PET-MAD-S 1.6 (machine-learned potential) gives alpha-zinc pyrovanadate (+1.5% shear strain between [010] and [100]) an energy relative to the unstrained structure of 0.237 meV atom⁻¹ and a shear stress of 0.376 GPa.
DFT-r2SCAN predicts that ZnCaSr₂ [P4/mmm, #123] has a G of 12.6 GPa, a Young's modulus of 31.0 GPa, a Poisson's ratio of 0.23, a density of 2.99 g/cm³, a hydrostatic bulk modulus of 19.0 GPa and a universal anisotropy index A^U of 0.17.